DFT results

Task: estimate the DFT-PBEsol result for tetragonal In4BiSb3 (I4mm).
Answer: cell volume (Z = 2) 447.6 Å³

Q: What does DFT (r2SCAN) give for cubic NaMo2O6 (Fm-3m)?
A: The cell volume is 447.1 Å³ and the number of formula units Z is 4.